{"compound": "tetragonal titanium iron platinum antimonide Ti2FePtSb2", "space_group": "I-42d", "system": "n-type conduction", "method": "r²SCAN with spin–orbit coupling", "remark": "The undoped crystal's own electrons and holes change the coefficient by 10 μV/K or more up to 10¹⁹ per cm³ at 900 K, and the second set's often at heavier doping and lower temperature too. Those values hang on the gap, and on giving electrons and holes the same relaxation time. HSE06 gives these bands a gap of 1.55 eV", "Seebeck coefficient S at T = 900 K and doping concentration 1e+18 cm⁻³ [μV/K]": -227, "Seebeck coefficient S at T = 900 K and doping concentration 1e+19 cm⁻³ [μV/K]": -546, "Seebeck coefficient S at T = 900 K and doping concentration 1e+20 cm⁻³ [μV/K]": -382, "Seebeck coefficient S at T = 900 K and doping concentration 1e+21 cm⁻³ [μV/K]": -206}
{"compound": "tetragonal thallium chloride TlCl2", "space_group": "I41/a", "system": "n-type conduction", "method": "r²SCAN with spin–orbit coupling", "Seebeck coefficient S at T = 900 K and doping concentration 1e+18 cm⁻³ [μV/K]": -742, "Seebeck coefficient S at T = 900 K and doping concentration 1e+19 cm⁻³ [μV/K]": -543, "Seebeck coefficient S at T = 900 K and doping concentration 1e+20 cm⁻³ [μV/K]": -345, "Seebeck coefficient S at T = 900 K and doping concentration 1e+21 cm⁻³ [μV/K]": -144}
{"compound": "Ag2TeS", "space_group": "Cmc21", "system": "holes", "method": "r²SCAN with spin–orbit coupling", "remark": "The undoped crystal's own electrons and holes change the coefficient by 10 μV/K or more up to 10²⁰ per cm³ at 300 K, up to 10²⁰ at 600 K and up to 10²¹ at 900 K, and the second set's often at heavier doping and lower temperature too. Those values, of which some even have their sign reversed, hang on the overlap, and on giving electrons and holes the same relaxation time. r2SCAN can close a real gap. HSE06 gives these bands no gap", "Seebeck coefficient S at T = 900 K and doping concentration 1e+18 cm⁻³ [μV/K]": -37, "Seebeck coefficient S at T = 900 K and doping concentration 1e+19 cm⁻³ [μV/K]": -37, "Seebeck coefficient S at T = 900 K and doping concentration 1e+20 cm⁻³ [μV/K]": -33, "Seebeck coefficient S at T = 900 K and doping concentration 1e+21 cm⁻³ [μV/K]": 27}
{"compound": "hexagonal lead niobium sulfide PbNb3S6", "space_group": "P63/mcm", "system": "n-type conduction", "method": "HSE06 with spin–orbit coupling", "Seebeck coefficient S at T = 900 K and doping concentration 1e+18 cm⁻³ [μV/K]": 34, "Seebeck coefficient S at T = 900 K and doping concentration 1e+19 cm⁻³ [μV/K]": 34, "Seebeck coefficient S at T = 900 K and doping concentration 1e+20 cm⁻³ [μV/K]": 35, "Seebeck coefficient S at T = 900 K and doping concentration 1e+21 cm⁻³ [μV/K]": 45}
{"compound": "BaMg2Ge2", "space_group": "I4/mmm", "system": "holes", "method": "HSE06 with spin–orbit coupling", "Seebeck coefficient S at T = 900 K and doping concentration 1e+18 cm⁻³ [μV/K]": -15, "Seebeck coefficient S at T = 900 K and doping concentration 1e+19 cm⁻³ [μV/K]": -14, "Seebeck coefficient S at T = 900 K and doping concentration 1e+20 cm⁻³ [μV/K]": -9, "Seebeck coefficient S at T = 900 K and doping concentration 1e+21 cm⁻³ [μV/K]": 31}
{"compound": "monoclinic Rb2GeS3", "space_group": "C2/m", "system": "n-type conduction", "method": "HSE06 with spin–orbit coupling", "Seebeck coefficient S at T = 900 K and doping concentration 1e+18 cm⁻³ [μV/K]": -661, "Seebeck coefficient S at T = 900 K and doping concentration 1e+19 cm⁻³ [μV/K]": -463, "Seebeck coefficient S at T = 900 K and doping concentration 1e+20 cm⁻³ [μV/K]": -268, "Seebeck coefficient S at T = 900 K and doping concentration 1e+21 cm⁻³ [μV/K]": -90}
{"compound": "trigonal potassium palladium fluoride K2PdF6", "space_group": "P-3m1", "system": "n-type conduction", "method": "r²SCAN with spin–orbit coupling", "Seebeck coefficient S at T = 900 K and doping concentration 1e+18 cm⁻³ [μV/K]": -849, "Seebeck coefficient S at T = 900 K and doping concentration 1e+19 cm⁻³ [μV/K]": -650, "Seebeck coefficient S at T = 900 K and doping concentration 1e+20 cm⁻³ [μV/K]": -452, "Seebeck coefficient S at T = 900 K and doping concentration 1e+21 cm⁻³ [μV/K]": -251}
{"compound": "Ba2PdHfO6", "space_group": "Fm-3m", "system": "electrons", "method": "HSE06 with spin–orbit coupling", "Seebeck coefficient S at T = 900 K and doping concentration 1e+18 cm⁻³ [μV/K]": -775, "Seebeck coefficient S at T = 900 K and doping concentration 1e+19 cm⁻³ [μV/K]": -576, "Seebeck coefficient S at T = 900 K and doping concentration 1e+20 cm⁻³ [μV/K]": -378, "Seebeck coefficient S at T = 900 K and doping concentration 1e+21 cm⁻³ [μV/K]": -184}
{"compound": "orthorhombic magnesium tin nitride MgSnN2", "space_group": "Pna21", "system": "n-type conduction", "method": "HSE06 with spin–orbit coupling", "Seebeck coefficient S at T = 900 K and doping concentration 1e+18 cm⁻³ [μV/K]": -434, "Seebeck coefficient S at T = 900 K and doping concentration 1e+19 cm⁻³ [μV/K]": -242, "Seebeck coefficient S at T = 900 K and doping concentration 1e+20 cm⁻³ [μV/K]": -90}
{"compound": "normal spinel Mg2TiO4", "space_group": "Fd-3m", "system": "electrons", "method": "HSE06 with spin–orbit coupling", "remark": "The electrons are so heavy that they may hop rather than move in bands, which the calculation assumes", "Seebeck coefficient S at T = 900 K and doping concentration 1e+18 cm⁻³ [μV/K]": -930, "Seebeck coefficient S at T = 900 K and doping concentration 1e+19 cm⁻³ [μV/K]": -732, "Seebeck coefficient S at T = 900 K and doping concentration 1e+20 cm⁻³ [μV/K]": -534, "Seebeck coefficient S at T = 900 K and doping concentration 1e+21 cm⁻³ [μV/K]": -335}
{"compound": "monoclinic gold fluoride AuF", "space_group": "P21/m", "system": "holes in the valence band", "method": "r²SCAN with spin–orbit coupling", "remark": "The undoped crystal's own electrons and holes change the coefficient by 10 μV/K or more up to 10²⁰ per cm³ at 300 K, up to 10²⁰ at 600 K and up to 10²⁰ at 900 K, and the second set's often at heavier doping and lower temperature too. Those values hang on the overlap, and on giving electrons and holes the same relaxation time. r2SCAN can close a real gap. HSE06 gives these bands a gap of 0.23 eV", "Seebeck coefficient S at T = 900 K and doping concentration 1e+18 cm⁻³ [μV/K]": 16, "Seebeck coefficient S at T = 900 K and doping concentration 1e+19 cm⁻³ [μV/K]": 18, "Seebeck coefficient S at T = 900 K and doping concentration 1e+20 cm⁻³ [μV/K]": 31, "Seebeck coefficient S at T = 900 K and doping concentration 1e+21 cm⁻³ [μV/K]": 37}
{"compound": "defect spinel Zn2Ti3O8", "system": "holes in the valence band", "method": "HSE06 with spin–orbit coupling", "Seebeck coefficient S at T = 900 K and doping concentration 1e+18 cm⁻³ [μV/K]": 825, "Seebeck coefficient S at T = 900 K and doping concentration 1e+19 cm⁻³ [μV/K]": 627, "Seebeck coefficient S at T = 900 K and doping concentration 1e+20 cm⁻³ [μV/K]": 428, "Seebeck coefficient S at T = 900 K and doping concentration 1e+21 cm⁻³ [μV/K]": 231}
{"compound": "Li2MoO4", "space_group": "R-3", "system": "holes", "method": "r²SCAN with spin–orbit coupling", "remark": "The holes are so heavy that they may hop rather than move in bands, which the calculation assumes", "Seebeck coefficient S at T = 900 K and doping concentration 1e+18 cm⁻³ [μV/K]": 834, "Seebeck coefficient S at T = 900 K and doping concentration 1e+19 cm⁻³ [μV/K]": 635, "Seebeck coefficient S at T = 900 K and doping concentration 1e+20 cm⁻³ [μV/K]": 437, "Seebeck coefficient S at T = 900 K and doping concentration 1e+21 cm⁻³ [μV/K]": 238}
{"compound": "C15b MgCu4Sn", "system": "n-type conduction", "method": "r²SCAN with spin–orbit coupling", "remark": "The undoped crystal's own electrons and holes change the coefficient by 10 μV/K or more up to 10²¹ per cm³ at 300 K, up to 10²¹ at 600 K and up to 10²¹ at 900 K, and the second set's often at heavier doping and lower temperature too. Those values, of which some even have their sign reversed, hang on the overlap, and on giving electrons and holes the same relaxation time. r2SCAN can close a real gap. HSE06 gives these bands no gap", "Seebeck coefficient S at T = 900 K and doping concentration 1e+18 cm⁻³ [μV/K]": 17, "Seebeck coefficient S at T = 900 K and doping concentration 1e+19 cm⁻³ [μV/K]": 17, "Seebeck coefficient S at T = 900 K and doping concentration 1e+20 cm⁻³ [μV/K]": 16, "Seebeck coefficient S at T = 900 K and doping concentration 1e+21 cm⁻³ [μV/K]": 9}
{"compound": "anti-Ruddlesden-Popper Sr4P2O", "space_group": "I4/mmm", "system": "holes", "method": "r²SCAN with spin–orbit coupling", "Seebeck coefficient S at T = 900 K and doping concentration 1e+18 cm⁻³ [μV/K]": 757, "Seebeck coefficient S at T = 900 K and doping concentration 1e+19 cm⁻³ [μV/K]": 559, "Seebeck coefficient S at T = 900 K and doping concentration 1e+20 cm⁻³ [μV/K]": 362, "Seebeck coefficient S at T = 900 K and doping concentration 1e+21 cm⁻³ [μV/K]": 176}
{"compound": "monoclinic yttrium tin fluoride Y2SnF8", "space_group": "C2/m", "system": "holes in the valence band", "method": "r²SCAN with spin–orbit coupling", "Seebeck coefficient S at T = 900 K and doping concentration 1e+18 cm⁻³ [μV/K]": 753, "Seebeck coefficient S at T = 900 K and doping concentration 1e+19 cm⁻³ [μV/K]": 554, "Seebeck coefficient S at T = 900 K and doping concentration 1e+20 cm⁻³ [μV/K]": 356, "Seebeck coefficient S at T = 900 K and doping concentration 1e+21 cm⁻³ [μV/K]": 159}
{"compound": "NbP2", "space_group": "C2/m", "system": "holes", "method": "HSE06 with spin–orbit coupling", "Seebeck coefficient S at T = 900 K and doping concentration 1e+18 cm⁻³ [μV/K]": 5, "Seebeck coefficient S at T = 900 K and doping concentration 1e+19 cm⁻³ [μV/K]": 9, "Seebeck coefficient S at T = 900 K and doping concentration 1e+20 cm⁻³ [μV/K]": 42, "Seebeck coefficient S at T = 900 K and doping concentration 1e+21 cm⁻³ [μV/K]": 75}
{"compound": "ilmenite-type ZnSnO3", "space_group": "R-3", "system": "holes in the valence band", "method": "HSE06 with spin–orbit coupling", "Seebeck coefficient S at T = 900 K and doping concentration 1e+18 cm⁻³ [μV/K]": 906, "Seebeck coefficient S at T = 900 K and doping concentration 1e+19 cm⁻³ [μV/K]": 708, "Seebeck coefficient S at T = 900 K and doping concentration 1e+20 cm⁻³ [μV/K]": 510, "Seebeck coefficient S at T = 900 K and doping concentration 1e+21 cm⁻³ [μV/K]": 312}
{"compound": "trigonal calcium zinc fluoride CaZn2F6", "space_group": "P-31m", "system": "holes in the valence band", "method": "HSE06 with spin–orbit coupling", "Seebeck coefficient S at T = 900 K and doping concentration 1e+18 cm⁻³ [μV/K]": 866, "Seebeck coefficient S at T = 900 K and doping concentration 1e+19 cm⁻³ [μV/K]": 668, "Seebeck coefficient S at T = 900 K and doping concentration 1e+20 cm⁻³ [μV/K]": 469, "Seebeck coefficient S at T = 900 K and doping concentration 1e+21 cm⁻³ [μV/K]": 271}
{"compound": "monoclinic Ca2Ag3AsO6", "space_group": "C2/m", "system": "holes in the valence band", "method": "HSE06 with spin–orbit coupling", "Seebeck coefficient S at T = 900 K and doping concentration 1e+18 cm⁻³ [μV/K]": 763, "Seebeck coefficient S at T = 900 K and doping concentration 1e+19 cm⁻³ [μV/K]": 565, "Seebeck coefficient S at T = 900 K and doping concentration 1e+20 cm⁻³ [μV/K]": 369, "Seebeck coefficient S at T = 900 K and doping concentration 1e+21 cm⁻³ [μV/K]": 188}
{"compound": "monoclinic copper hafnium selenide Cu2HfSe3", "space_group": "C2/m", "system": "n-type conduction", "method": "HSE06 with spin–orbit coupling", "Seebeck coefficient S at T = 900 K and doping concentration 1e+18 cm⁻³ [μV/K]": -632, "Seebeck coefficient S at T = 900 K and doping concentration 1e+19 cm⁻³ [μV/K]": -439, "Seebeck coefficient S at T = 900 K and doping concentration 1e+20 cm⁻³ [μV/K]": -245, "Seebeck coefficient S at T = 900 K and doping concentration 1e+21 cm⁻³ [μV/K]": -73}
{"compound": "AlN", "space_group": "F-43m", "system": "holes", "method": "r²SCAN with spin–orbit coupling", "Seebeck coefficient S at T = 900 K and doping concentration 1e+18 cm⁻³ [μV/K]": 866, "Seebeck coefficient S at T = 900 K and doping concentration 1e+19 cm⁻³ [μV/K]": 668, "Seebeck coefficient S at T = 900 K and doping concentration 1e+20 cm⁻³ [μV/K]": 470, "Seebeck coefficient S at T = 900 K and doping concentration 1e+21 cm⁻³ [μV/K]": 274}
{"compound": "monoclinic copper niobium oxide CuNb3O8", "space_group": "P21/c", "system": "n-type conduction", "method": "HSE06 with spin–orbit coupling", "Seebeck coefficient S at T = 900 K and doping concentration 1e+18 cm⁻³ [μV/K]": -813, "Seebeck coefficient S at T = 900 K and doping concentration 1e+19 cm⁻³ [μV/K]": -616, "Seebeck coefficient S at T = 900 K and doping concentration 1e+20 cm⁻³ [μV/K]": -418, "Seebeck coefficient S at T = 900 K and doping concentration 1e+21 cm⁻³ [μV/K]": -221}
{"compound": "cotunnite-type CaH2", "space_group": "Pnma", "system": "holes", "method": "HSE06 with spin–orbit coupling", "Seebeck coefficient S at T = 900 K and doping concentration 1e+18 cm⁻³ [μV/K]": 766, "Seebeck coefficient S at T = 900 K and doping concentration 1e+19 cm⁻³ [μV/K]": 568, "Seebeck coefficient S at T = 900 K and doping concentration 1e+20 cm⁻³ [μV/K]": 370, "Seebeck coefficient S at T = 900 K and doping concentration 1e+21 cm⁻³ [μV/K]": 179}